{"compound": "CuAl2-type dimolybdenum boride", "method": "r2SCAN", "net magnetic moment [μB per formula unit]": 0.00}
{"compound": "GaTiSbO6", "space_group": "No. 113", "method": "r2SCANh", "total magnetization per formula unit [μ_B]": 0.00}
{"compound": "Pd2B", "space_group": "No. 60", "method": "r2SCAN", "net magnetic moment [μB per formula unit]": 0.00}
{"compound": "RuFeO2F2", "space_group": "C2/c", "method": "r2SCAN", "total spin moment [μB/formula unit]": 0.00}
{"compound": "Ba2FeNbO6", "space_group": "P4/mmm", "method": "LDA", "remark": "not the ground state", "net magnetic moment [μB per formula unit]": 3.86}
{"compound": "Ba4Zr3TiO12", "space_group": "No. 107", "method": "r2SCANh", "magnetic moment [μB per formula unit]": 0.00}
{"compound": "iron orthotitanate", "space_group": "No. 74", "method": "PBE0", "total spin moment [μB/formula unit]": 0.00}
{"compound": "Ba7Ca16ZnP16", "space_group": "No. 156", "method": "LAK", "magnetic moment [μB/formula unit]": 0.00}